Computed values

crystal, symmetry, system, theory, remark, "Ea(NH3(g) dissociative adsorption, RPBE) [eV]", "ΔE‡(NH3* dissociation, RPBE) [eV]", RPBE energy of the NH3 dissociation transition state relative to the gas-phase molecule and clean surface [eV]
calcium copper germanide (CaCuGe3), "Cmmm, orthorhombic", (131) face, RPBE, "on (131), N next to Ca, H to Ca and Ge", 0.88, 1.48, 0.88